Formula, Symmetry, Method, Result
Sn5STe4, C2/m, r²SCAN, conventional cell volume 612.3 Å³; number of formula units Z 2
In₄IrCoSr₂, #38, GGA-PBEsol, conventional cell volume (Z = 2) 368.1 Å³
Al₈Y₃Tb, #160, r²SCAN, "conventional cell volume (hexagonal axes, 36 atoms) 727.2 Å³"
cristobalite-like boron phosphate, -, r2SCAN0, conventional cell volume 124.8 Å³; number of formula units Z 2